Calculated properties

At the DFT (r2SCAN) level, the titanium niobium silicide Ti2NbSi6 in C222, No. 21 shows a formation energy relative to the convex hull of 14 meV per atom, an energy of cohesion of 5.40 eV atom⁻¹, a N(E_F) of 0.28 per eV per atom, a band value of the electronic specific heat coefficient of 5.85 mJ/(mol K²) and a theoretical density of 4.65 g cm⁻³.
At the DFT (r2SCAN) level, intermetallic MgAu2Al2 in Pmmn, No. 59 shows a formation energy relative to the convex hull of 40 meV per atom, an energy of cohesion of 3.64 eV atom⁻¹, a N(E_F) of 0.27 per eV per atom, a band value of the electronic specific heat coefficient of 3.15 mJ/(mol K²), a theoretical density of 8.71 g cm⁻³ and a formation enthalpy with spin-orbit coupling of -0.522 eV atom⁻¹.
According to DFT (r2SCAN), SrGaGe3 in P21/m has a formation energy relative to the convex hull of 103 meV per atom, an energy of cohesion of 3.54 eV atom⁻¹, a N(E_F) of 0.30 per eV per atom, a band value of the electronic specific heat coefficient of 3.55 mJ/(mol K²) and a theoretical density of 5.20 g cm⁻³.
At the DFT (r2SCAN) level, YZrB4 in P6/mmm shows a formation energy relative to the convex hull of 0.0 meV per atom, an energy of cohesion of 6.61 eV atom⁻¹, a N(E_F) of 0.23 per eV per atom, a band value of the electronic specific heat coefficient of 3.18 mJ/(mol K²) and a theoretical density of 5.55 g cm⁻³.
According to r²SCAN+rVV10, MnVTe3 in P21/m has a formation energy relative to the convex hull of 39 meV per atom, an energy of cohesion of 3.70 eV atom⁻¹, a N(E_F) of 0.37 per eV per atom, a band value of the electronic specific heat coefficient of 4.30 mJ/(mol K²), a theoretical density of 6.42 g cm⁻³ and a formation enthalpy with spin-orbit coupling of -0.512 eV atom⁻¹.
At the DFT (r2SCAN) level, Ca3NiCu3 in C2/m shows a formation energy relative to the convex hull of 35 meV per atom, an energy of cohesion of 3.30 eV atom⁻¹, a N(E_F) of 0.44 per eV per atom, a band value of the electronic specific heat coefficient of 7.28 mJ/(mol K²) and a theoretical density of 4.16 g cm⁻³.
According to DFT (r2SCAN), Zr6MnGa2 in P-62m has a formation energy relative to the convex hull of 57 meV per atom, an energy of cohesion of 5.11 eV atom⁻¹, a N(E_F) of 1.04 per eV per atom, a band value of the electronic specific heat coefficient of 22.05 mJ/(mol K²) and a theoretical density of 6.76 g cm⁻³.
According to DFT (r2SCAN), the hafnium manganese phosphide HfMn4P2 in P42/mnm, No. 136 has a formation energy relative to the convex hull of 59 meV per atom, an energy of cohesion of 4.36 eV atom⁻¹, a N(E_F) of 0.73 per eV per atom, a band value of the electronic specific heat coefficient of 12.04 mJ/(mol K²), a theoretical density of 8.48 g cm⁻³ and a formation enthalpy with spin-orbit coupling of -0.634 eV atom⁻¹.
At the DFT (r2SCAN) level, intermetallic Ti4CrFe3 in P4/mmm, No. 123 shows a formation energy relative to the convex hull of 34 meV per atom, an energy of cohesion of 4.66 eV atom⁻¹, a N(E_F) of 0.50 per eV per atom, a band value of the electronic specific heat coefficient of 9.44 mJ/(mol K²) and a theoretical density of 6.51 g cm⁻³.
According to DFT (r2SCAN), Sc6MoSb2 in P-62m has a formation energy relative to the convex hull of 0.0 meV per atom, an energy of cohesion of 4.48 eV atom⁻¹, a N(E_F) of 0.40 per eV per atom, a band value of the electronic specific heat coefficient of 8.46 mJ/(mol K²), a theoretical density of 4.93 g cm⁻³ and a formation enthalpy with spin-orbit coupling of -0.604 eV atom⁻¹.
According to DFT (r2SCAN), the lanthanum iridium selenide LaIr4Se8 in R-3m, No. 166 has a formation energy relative to the convex hull of 101 meV per atom, an energy of cohesion of 4.71 eV atom⁻¹, a N(E_F) of 0.53 per eV per atom, a band value of the electronic specific heat coefficient of 16.2 mJ/(mol K²), a theoretical density of 8.29 g cm⁻³ and a formation enthalpy with spin-orbit coupling of -0.662 eV atom⁻¹.
According to DFT (r2SCAN), intermetallic Ba2Zn3In5 in Ibam, No. 72 has a formation energy relative to the convex hull of 24 meV per atom, an energy of cohesion of 2.49 eV atom⁻¹, a N(E_F) of 0.38 per eV per atom, a band value of the electronic specific heat coefficient of 8.9 mJ/(mol K²) and a theoretical density of 6.56 g cm⁻³.